DFT results

Q: What does r²SCAN+rVV10 with HSE06 band edges give for vanadium substituting for Mg in orthorhombic ordered MgTe0.75S0.25 (Pmn2_1) (Wyckoff site 2a, x = 0, y = 0.83, z = 0.45)?
A: The zero-phonon line for electron capture in charge state +1 is 1.94 eV, the relaxation energy for electron capture in charge state +1 is 0.39 eV, the average phonon energy for electron capture in charge state +1 is 28 meV, the HR factor S, lower limit (e⁻ capture, charge state +1) is 13.6, the configuration-coordinate crossing-point barrier for electron capture by the +1 charge state is 1.56 eV and the luminescence band maximum for radiative capture of an electron by the defect with charge +1 is 1.55 eV.

Task: estimate the HSE06 result for a Ga antisite on the Ag site in alpha-AgGaO2 (R-3m) (remark: further charges may be stable).
Answer: 0–0 transition energy for hole capture starting from charge state 0 1.02 eV, lattice reorganization energy λ (h⁺ capture, initial q = 0) 0.53 eV, ⟨ħω⟩ (h⁺ capture, initial q = 0) 47 meV, lower bound on the HR factor for hole capture at charge 0 11.3, classical hole capture barrier from the configuration coordinate diagram (initial charge 0) 0.11 eV and free-to-bound emission peak (radiative hole capture, initial q = 0) 0.48 eV

Q: What does r²SCAN with HSE06 band edges give for Cu substituting for Zn in 8H-SZn (2b position, fractional coordinates 1/3, 2/3, 0.12)?
A: The zero-phonon line for electron capture in charge state 0 is 2.19 eV, the relaxation energy for electron capture in charge state 0 is 0.23 eV, the average phonon energy for electron capture in charge state 0 is 34 meV, the HR factor S, lower limit (e⁻ capture, charge state 0) is 6.8, the configuration-coordinate crossing-point barrier for electron capture by the 0 charge state is 4.19 eV and the luminescence band maximum for radiative capture of an electron by the defect with charge 0 is 1.96 eV.

Task: estimate the r²SCAN+rVV10 with HSE06 band edges result for F substituting for Se in 2H-Se2W.
Answer: 0–0 transition energy for hole capture starting from charge state 0 0.82 eV, lattice reorganization energy λ (h⁺ capture, initial q = 0) 0.42 eV, ⟨ħω⟩ (h⁺ capture, initial q = 0) 19 meV, lower bound on the HR factor for hole capture at charge 0 22.2, classical hole capture barrier from the configuration coordinate diagram (initial charge 0) 0.10 eV and free-to-bound emission peak (radiative hole capture, initial q = 0) 0.40 eV

Q: What does r²SCAN with HSE06 band edges give for interstitial Ta in Y3TaO7 (C2221)?
A: The 0–0 transition energy for hole capture starting from charge state +1 is 3.35 eV, the lattice reorganization energy λ (h⁺ capture, initial q = +1) is 0.82 eV, the ⟨ħω⟩ (h⁺ capture, initial q = +1) is 62 meV, the lower bound on the HR factor for hole capture at charge +1 is 13.3, the classical hole capture barrier from the configuration coordinate diagram (initial charge +1) is 1.94 eV and the free-to-bound emission peak (radiative hole capture, initial q = +1) is 2.53 eV.

Task: estimate the r²SCAN with HSE06 band edges result for a Ni antisite on the Ta site in orthorhombic Ni3S8Ta2 (Pbam).
Answer: zero-phonon line for electron capture in charge state +1 0.80 eV, relaxation energy for electron capture in charge state +1 0.39 eV, average phonon energy for electron capture in charge state +1 7 meV, HR factor S, lower limit (e⁻ capture, charge state +1) 53.1, configuration-coordinate crossing-point barrier for electron capture by the +1 charge state 0.11 eV and luminescence band maximum for radiative capture of an electron by the defect with charge +1 0.41 eV

Q: What does r²SCAN+rVV10 with HSE06 band edges give for F substituting for S in rhombohedral InS (R3m) (Wyckoff site 3a, x = 0, y = 0, z = 0.29) (remark: further charges may be stable)?
A: The 0–0 transition energy for hole capture starting from charge state -1 is 1.11 eV, the lattice reorganization energy λ (h⁺ capture, initial q = -1) is 0.40 eV, the ⟨ħω⟩ (h⁺ capture, initial q = -1) is 24 meV, the lower bound on the HR factor for hole capture at charge -1 is 16.8, the classical hole capture barrier from the configuration coordinate diagram (initial charge -1) is 0.32 eV and the free-to-bound emission peak (radiative hole capture, initial q = -1) is 0.72 eV.

Q: What does r²SCAN+rVV10 with HSE06 band edges give for a Te self-interstitial in cubic K2Te (Fm-3m) (remark: further charges may be stable)?
A: The 0–0 transition energy for hole capture starting from charge state -1 is 1.87 eV, the lattice reorganization energy λ (h⁺ capture, initial q = -1) is 1.03 eV, the free-to-bound emission peak (radiative hole capture, initial q = -1) is 0.85 eV and the free-to-bound emission linewidth at 300 K (hole capture in charge state -1) is 0.54 eV.

Task: estimate the r²SCAN with HSE06 band edges result for O substituting for N in triclinic Mo2N7Sr5 (P-1) (atomic position 2i: 0.47, 0.35, 0.42) (remark: further charges may be stable).
Answer: 0–0 transition energy for hole capture starting from charge state 0 1.53 eV, lattice reorganization energy λ (h⁺ capture, initial q = 0) 0.64 eV, ⟨ħω⟩ (h⁺ capture, initial q = 0) 70 meV, lower bound on the HR factor for hole capture at charge 0 9.2, classical hole capture barrier from the configuration coordinate diagram (initial charge 0) 0.30 eV and free-to-bound emission peak (radiative hole capture, initial q = 0) 0.88 eV

Q: What does r²SCAN+rVV10 with HSE06 band edges give for a S antisite on the Ge site in monoclinic GePdS3 (C2/m) (remark: further charges may be stable)?
A: The zero-phonon line for electron capture in charge state +1 is 1.23 eV, the relaxation energy for electron capture in charge state +1 is 0.20 eV, the average phonon energy for electron capture in charge state +1 is 24 meV, the HR factor S, lower limit (e⁻ capture, charge state +1) is 8.5, the configuration-coordinate crossing-point barrier for electron capture by the +1 charge state is 1.32 eV and the luminescence band maximum for radiative capture of an electron by the defect with charge +1 is 1.03 eV.

Task: estimate the r²SCAN+rVV10 with HSE06 band edges result for As on Se's site in SiSe2 (P21/c) (site 4e at 0.42 0.17 0.4).
Answer: 0–0 transition energy for hole capture starting from charge state -1 1.54 eV, lattice reorganization energy λ (h⁺ capture, initial q = -1) 0.32 eV, ⟨ħω⟩ (h⁺ capture, initial q = -1) 43 meV, classical hole capture barrier from the configuration coordinate diagram (initial charge -1) 1.16 eV, free-to-bound emission peak (radiative hole capture, initial q = -1) 1.22 eV and free-to-bound emission linewidth at 300 K (hole capture in charge state -1) 0.34 eV

Q: What does r²SCAN with HSE06 band edges give for S vacancy in Mg2SeS (P3m1)?
A: The 0–0 transition energy for hole capture starting from charge state 0 is 2.04 eV, the lattice reorganization energy λ (h⁺ capture, initial q = 0) is 1.07 eV, the free-to-bound emission peak (radiative hole capture, initial q = 0) is 0.97 eV and the free-to-bound emission linewidth at 300 K (hole capture in charge state 0) is 0.58 eV.

Q: What does r²SCAN with HSE06 band edges give for a missing O atom in tetragonal La2O5S2Ti2 (I4/mmm) (8g site at (0, 0.5, 0.09)) (remark: further charges may be stable; By its imaginary polar vibration the perfect crystal would distort at 0 K, and these numbers are for the undistorted form)?
A: The 0–0 transition energy for hole capture starting from charge state +1 is 1.83 eV, the lattice reorganization energy λ (h⁺ capture, initial q = +1) is 0.63 eV, the ⟨ħω⟩ (h⁺ capture, initial q = +1) is 73 meV, the lower bound on the HR factor for hole capture at charge +1 is 8.7, the classical hole capture barrier from the configuration coordinate diagram (initial charge +1) is 0.57 eV and the free-to-bound emission peak (radiative hole capture, initial q = +1) is 1.20 eV.

Task: estimate the r²SCAN with HSE06 band edges result for Si substituting for B in orthorhombic BKNa2O3 (Pmmn).
Answer: 0–0 transition energy for hole capture starting from charge state 0 2.34 eV, lattice reorganization energy λ (h⁺ capture, initial q = 0) 1.78 eV, ⟨ħω⟩ (h⁺ capture, initial q = 0) 56 meV, lower bound on the HR factor for hole capture at charge 0 31.7 and classical hole capture barrier from the configuration coordinate diagram (initial charge 0) 0.05 eV

Task: estimate the r²SCAN with HSE06 band edges result for F substituting for O in trigonal O6SbScTi (P-31c).
Answer: 0–0 transition energy for hole capture starting from charge state 0 3.62 eV, lattice reorganization energy λ (h⁺ capture, initial q = 0) 0.90 eV, ⟨ħω⟩ (h⁺ capture, initial q = 0) 74 meV, lower bound on the HR factor for hole capture at charge 0 12.1, classical hole capture barrier from the configuration coordinate diagram (initial charge 0) 2.07 eV and free-to-bound emission peak (radiative hole capture, initial q = 0) 2.73 eV

Q: What does r²SCAN with HSE06 band edges give for K substituting for Ba in rhombohedral ordered Ba1.5Sr0.5ZnWO6 (R3m) (Wyckoff site 3a, x = 0, y = 0, z = 0.25)?
A: The zero-phonon line for electron capture in charge state 0 is 3.74 eV, the relaxation energy for electron capture in charge state 0 is 1.30 eV, the average phonon energy for electron capture in charge state 0 is 50 meV, the HR factor S, lower limit (e⁻ capture, charge state 0) is 25.7, the configuration-coordinate crossing-point barrier for electron capture by the 0 charge state is 1.15 eV and the luminescence band maximum for radiative capture of an electron by the defect with charge 0 is 2.44 eV.

Task: estimate the r²SCAN with HSE06 band edges result for Ca substituting for Na in tetragonal BH4Na (P4_2/nmc).
Answer: 0–0 transition energy for hole capture starting from charge state 0 6.44 eV, lattice reorganization energy λ (h⁺ capture, initial q = 0) 0.56 eV, ⟨ħω⟩ (h⁺ capture, initial q = 0) 109 meV, lower bound on the HR factor for hole capture at charge 0 5.1, classical hole capture barrier from the configuration coordinate diagram (initial charge 0) 15.38 eV and free-to-bound emission peak (radiative hole capture, initial q = 0) 5.88 eV

Task: estimate the r²SCAN with HSE06 band edges result for Tm substituting for Sc in monoclinic ordered Sc0.125Al0.875N (Cm).
Answer: zero-phonon line for electron capture in charge state +1 4.62 eV, relaxation energy for electron capture in charge state +1 0.65 eV, average phonon energy for electron capture in charge state +1 71 meV, HR factor S, lower limit (e⁻ capture, charge state +1) 9.2, configuration-coordinate crossing-point barrier for electron capture by the +1 charge state 6.01 eV and luminescence band maximum for radiative capture of an electron by the defect with charge +1 3.97 eV

Q: What does r²SCAN with HSE06 band edges give for Ti on Mg's site in Cu2MgTiS4 (I-42m)?
A: The zero-phonon line for electron capture in charge state +2 is 1.21 eV, the relaxation energy for electron capture in charge state +2 is 0.11 eV, the average phonon energy for electron capture in charge state +2 is 42 meV, the HR factor S, lower limit (e⁻ capture, charge state +2) is 2.7, the configuration-coordinate crossing-point barrier for electron capture by the +2 charge state is 2.69 eV and the luminescence band maximum for radiative capture of an electron by the defect with charge +2 is 1.10 eV.

Task: estimate the r²SCAN with HSE06 band edges result for a Ge self-interstitial in tetragonal Er2Ge2O7 (remark: further charges may be stable).
Answer: zero-phonon line for electron capture in charge state +4 3.07 eV, relaxation energy for electron capture in charge state +4 1.62 eV, average phonon energy for electron capture in charge state +4 27 meV, luminescence band maximum for radiative capture of an electron by the defect with charge +4 1.45 eV and emission bandwidth at 300 K for electron capture by a center of charge +4 0.71 eV

Task: estimate the r²SCAN with HSE06 band edges result for Mn substituting for Sc in monoclinic S3Sc2 (C2/m) (Wyckoff site 2a, x = 0, y = 0, z = 0).
Answer: 0–0 transition energy for hole capture starting from charge state -1 1.35 eV, lattice reorganization energy λ (h⁺ capture, initial q = -1) 0.59 eV, ⟨ħω⟩ (h⁺ capture, initial q = -1) 31 meV, lower bound on the HR factor for hole capture at charge -1 19.0, classical hole capture barrier from the configuration coordinate diagram (initial charge -1) 0.25 eV and free-to-bound emission peak (radiative hole capture, initial q = -1) 0.77 eV

Task: estimate the r²SCAN with HSE06 band edges result for a missing Mg atom in monoclinic BaMg3N4Ti (Cm) (Wyckoff site 2a, x = 0.37, y = 0, z = 0.19) (remark: further charges may be stable).
Answer: zero-phonon line for electron capture in charge state -1 2.10 eV, relaxation energy for electron capture in charge state -1 0.57 eV, average phonon energy for electron capture in charge state -1 55 meV and luminescence band maximum for radiative capture of an electron by the defect with charge -1 1.53 eV

Q: What does r²SCAN with HSE06 band edges give for Sn on Bi's site in BiScO4 (Cmmm) (remark: further charges may be stable)?
A: The zero-phonon line for electron capture in charge state 0 is 1.12 eV, the relaxation energy for electron capture in charge state 0 is 0.77 eV, the average phonon energy for electron capture in charge state 0 is 49 meV, the HR factor S, lower limit (e⁻ capture, charge state 0) is 15.7 and the configuration-coordinate crossing-point barrier for electron capture by the 0 charge state is 0.04 eV.

Q: What does r²SCAN with HSE06 band edges give for S on Hg's site in HgZnS2 (Pmn21) (remark: further charges may be stable)?
A: The zero-phonon line for electron capture in charge state +1 is 0.92 eV, the relaxation energy for electron capture in charge state +1 is 0.49 eV, the average phonon energy for electron capture in charge state +1 is 23 meV, the HR factor S, lower limit (e⁻ capture, charge state +1) is 21.3, the configuration-coordinate crossing-point barrier for electron capture by the +1 charge state is 0.09 eV and the luminescence band maximum for radiative capture of an electron by the defect with charge +1 is 0.43 eV.

Q: What does r²SCAN+rVV10 with HSE06 band edges give for F substituting for Te in 2H-MoTe2?
A: The 0–0 transition energy for hole capture starting from charge state 0 is 0.76 eV, the lattice reorganization energy λ (h⁺ capture, initial q = 0) is 0.38 eV, the ⟨ħω⟩ (h⁺ capture, initial q = 0) is 15 meV, the lower bound on the HR factor for hole capture at charge 0 is 25.5, the classical hole capture barrier from the configuration coordinate diagram (initial charge 0) is 0.10 eV and the free-to-bound emission peak (radiative hole capture, initial q = 0) is 0.38 eV.

Task: estimate the r²SCAN+rVV10 with HSE06 band edges result for Cd on Te's site in MgCdTe2 (Pmc21) (site 2a at 0 0.16 0.63).
Answer: 0–0 transition energy for hole capture starting from charge state 0 1.26 eV, lattice reorganization energy λ (h⁺ capture, initial q = 0) 0.63 eV, ⟨ħω⟩ (h⁺ capture, initial q = 0) 13 meV, classical hole capture barrier from the configuration coordinate diagram (initial charge 0) 0.16 eV, free-to-bound emission peak (radiative hole capture, initial q = 0) 0.63 eV and free-to-bound emission linewidth at 300 K (hole capture in charge state 0) 0.43 eV

Q: What does r²SCAN with HSE06 band edges give for a missing Sr atom in monoclinic CFSr (C2/m) (remark: further charges may be stable)?
A: The 0–0 transition energy for hole capture starting from charge state -2 is 3.45 eV.

Task: estimate the r²SCAN with HSE06 band edges result for Cl on O's site in HfV2O7 (Pa-3) (site 24d at 0.06 0.7 0.41) (remark: further charges may be stable).
Answer: 0–0 transition energy for hole capture starting from charge state 0 3.20 eV, lattice reorganization energy λ (h⁺ capture, initial q = 0) 0.89 eV, ⟨ħω⟩ (h⁺ capture, initial q = 0) 92 meV, lower bound on the HR factor for hole capture at charge 0 9.6 and free-to-bound emission peak (radiative hole capture, initial q = 0) 2.31 eV

Q: What does r²SCAN with HSE06 band edges give for Nb substituting for Ti in triclinic ordered Hf0.5Ti0.5O2 (P-1)?
A: The 0–0 transition energy for hole capture starting from charge state 0 is 3.91 eV, the lattice reorganization energy λ (h⁺ capture, initial q = 0) is 0.72 eV, the ⟨ħω⟩ (h⁺ capture, initial q = 0) is 84 meV, the lower bound on the HR factor for hole capture at charge 0 is 8.6, the classical hole capture barrier from the configuration coordinate diagram (initial charge 0) is 3.53 eV and the free-to-bound emission peak (radiative hole capture, initial q = 0) is 3.19 eV.

Q: What does r²SCAN with HSE06 band edges give for a Cl self-interstitial in hexagonal Ba5ClO15Re3 (P6_3cm)?
A: The zero-phonon line for electron capture in charge state 0 is 2.16 eV, the relaxation energy for electron capture in charge state 0 is 1.04 eV, the average phonon energy for electron capture in charge state 0 is 31 meV, the HR factor S, lower limit (e⁻ capture, charge state 0) is 34.1, the configuration-coordinate crossing-point barrier for electron capture by the 0 charge state is 0.30 eV and the luminescence band maximum for radiative capture of an electron by the defect with charge 0 is 1.11 eV.

Task: estimate the r²SCAN with HSE06 band edges result for C substituting for O in monoclinic Pr2(HPO3)3·H2O (P2_1/c) (4e site (0.34, 0.12, 0.8)).
Answer: 0–0 transition energy for hole capture starting from charge state -2 4.14 eV, lattice reorganization energy λ (h⁺ capture, initial q = -2) 1.82 eV, ⟨ħω⟩ (h⁺ capture, initial q = -2) 62 meV, classical hole capture barrier from the configuration coordinate diagram (initial charge -2) 0.74 eV, free-to-bound emission peak (radiative hole capture, initial q = -2) 2.32 eV and free-to-bound emission linewidth at 300 K (hole capture in charge state -2) 0.87 eV

Task: estimate the r²SCAN with HSE06 band edges result for F substituting for Se in tetragonal AlCuSe4Zn2 (I-42m).
Answer: 0–0 transition energy for hole capture starting from charge state -1 1.20 eV, lattice reorganization energy λ (h⁺ capture, initial q = -1) 0.44 eV, ⟨ħω⟩ (h⁺ capture, initial q = -1) 16 meV, lower bound on the HR factor for hole capture at charge -1 26.9, classical hole capture barrier from the configuration coordinate diagram (initial charge -1) 0.33 eV and free-to-bound emission peak (radiative hole capture, initial q = -1) 0.76 eV